First-principles data

r²SCAN+U predicts that spinel CdMn2O4 has a nearest neighbours (Mn–O) of 1.94 Å and a nearest neighbours (Cd–O) of 2.16 Å. r²SCAN+rVV10 gives monoclinic K2SrUTe4 in P2/m, no. 10 a nearest neighbours (U–Te) of 3.04 Å, a nearest neighbours (Sr–Te) of 3.29 Å and a nearest neighbours (K–Te) of 3.43 Å. r²SCAN+U predicts that monoclinic Sr5Ca3MnFe7O24 in Cm, no. 8 has a nearest neighbours (Fe–O) of 1.88 Å, a nearest neighbours (Mn–O) of 1.89 Å, a nearest neighbours (Ca–O) of 2.43 Å and a nearest neighbours (Sr–O) of 2.49 Å. r2SCAN meta-GGA predicts that monoclinic Y2ScCrS6 in P21/c, no. 14 has a nearest neighbours (Cr–S) of 2.41 Å, a nearest neighbours (Sc–S) of 2.54 Å and a nearest neighbours (Y–S) of 2.71 Å. r2SCAN meta-GGA gives Mo2CrPtN in P4/mmm a nearest neighbours (Cr–N) of 2.01 Å, a nearest neighbours (Mo–N) of 2.02 Å and a nearest neighbours (Mo–Pt) of 2.85 Å. r2SCAN meta-GGA gives NaCl-type GdP a nearest neighbours (Gd–P) of 2.87 Å. r²SCAN+rVV10 gives FrCeAuSe3 in Cmcm a nearest neighbours (Au–Se) of 2.56 Å, a nearest neighbours (Ce–Se) of 2.87 Å and a nearest neighbours (Fr–Se) of 3.66 Å. r2SCAN meta-GGA gives monoclinic AuIn2 in C2/m, no. 12 a nearest neighbours (Au–In) of 2.80 Å.